First-principles data

When Fe2Pt5Zn (I4/mmm) is calculated with MACE-MPA-0 (machine-learned potential), the volume of the conventional unit cell (16 atoms) is 234.3 Å³.

When GaAl6N3As4 (C2/m) is calculated with r2SCAN, the unit cell volume is 436.2 Å³ and the number of atoms in the cell is 28.

We ran PET-MAD-S 1.6+D3(BJ) (machine-learned potential) on B1 AlN and found that its volume of the unit cell is 64.99 Å³, its number of atoms in the cell is 8 and its volume per atom is 8.124 Å³.

When Y2Te2Se (R-3m) is calculated with HSE06+D3, the unit-cell volume (hexagonal axes) is 446.6 Å³ and the number of formula units Z is 3.

We ran PET-OMat-S (machine-learned potential) on MoWC2 (P-3m1) and found that its unit cell volume (4 atoms) is 42.36 Å³.

We ran SevenNet-0 (machine-learned potential) on Co3NiAu2Cu2N2 (Fmmm) and found that its unit cell volume is 465.3 Å³ and its number of atoms in the cell is 40.

We ran PBEsol on Pt3PbP (P4mm) and found that its cell volume V (5 atoms) is 89.45 Å³.

When ScIrGe (P-62m) is calculated with r²SCAN+rVV10, the cell volume V is 146.3 Å³ and the number of formula units Z is 3.

When ilmenite-type TiSnO3 is calculated with r2SCAN, the cell volume (hexagonal axes) is 483.0 Å³, the number of formula units Z is 6 and the volume per atom is 16.10 Å³.

We ran LDA on K2MgZnF6 (Fm-3m) and found that its volume of the unit cell (40 atoms) is 498.4 Å³ and its volume per atom is 12.46 Å³.

We ran PBE on YSi2TaO8 (I-4m2) and found that its unit cell volume (Z = 2) is 271.0 Å³ and its volume per atom is 11.29 Å³.

When KTl2InF4 (Pm) is calculated with PBEsol, the unit cell volume (8 atoms) is 163.7 Å³.

We ran HSE06 on Cs3Na2Cl3IBr (I-4m2) and found that its volume of the conventional unit cell is 848.1 Å³ and its number of formula units Z is 2.

When YScP2 (P4/mmm) is calculated with MACE-MPA-0 (machine-learned potential), the volume of the conventional unit cell is 83.95 Å³, the number of formula units Z is 1 and the volume per atom is 20.99 Å³.

When CuSnPAs (I212121) is calculated with PBEsol, the unit cell volume (16 atoms) is 352.7 Å³.

We ran MACE-MPA-0+D3(BJ) (machine-learned potential) on zinc-blende GaSb (F-43m) and found that its cell volume (8 atoms) is 229.8 Å³ and its volume per atom is 28.72 Å³.

We ran PBEsol on MnNi4 (C2/m) and found that its unit cell volume is 103.2 Å³ and its number of atoms in the cell is 10.

We ran HSE06 on Li2ZrF6 (P-31m) and found that its cell volume V is 100.5 Å³ and its number of formula units Z is 1.

We ran optB88-vdW on B2NP (P-6m2) and found that its cell volume V is 50.12 Å³ and its number of atoms in the cell is 4.

When Co2Ga2Sn (P-3m1) is calculated with HSE12, the unit cell volume (Z = 1) is 72.37 Å³.

We ran MACE-MPA-0 (machine-learned potential) on Ca2TiGeO6 (R3) and found that its unit cell volume (hexagonal axes, 30 atoms) is 367.0 Å³.

When TiSiO4 (Cmmm) is calculated with PBEsol+U, the volume of the unit cell (Z = 2) is 109.7 Å³.

When stibnite (Sb2S3) (Pnma) is calculated with r2SCAN, the unit cell volume (Z = 4) is 520.0 Å³.

We ran PBEsol on GePb3C3Sn (Amm2) and found that its volume of the unit cell (Z = 2) is 331.7 Å³.

When CsGeN (P4/nmm) is calculated with HSE06, the unit cell volume (6 atoms) is 213.8 Å³.

When wurtzite BN is calculated with PET-MAD-S 1.6 (machine-learned potential), the unit cell volume is 23.56 Å³ and the number of atoms in the cell is 4.

When Na3SbSe3 (Pm-3m) is calculated with r²SCAN+rVV10, the cell volume V is 190.3 Å³ and the number of atoms in the cell is 7.

We ran r²SCAN+rVV10 on NaCN (Imm2) and found that its cell volume is 93.00 Å³ and its number of formula units Z is 2.

We ran HSE06 on CaNb2O6 (P-3) and found that its unit cell volume is 120.1 Å³ and its number of formula units Z is 1.

When Lu6O3N2 (C2/m) is calculated with PBEsol, the cell volume V is 307.3 Å³ and the number of formula units Z is 2.

When H2Si2O3 (P321) is calculated with r²SCAN+rVV10, the cell volume V is 100.2 Å³ and the number of formula units Z is 1.

We ran HSE06 on LaAlO3 (P21/m) and found that its unit cell volume is 140.2 Å³ and its number of atoms in the cell is 10.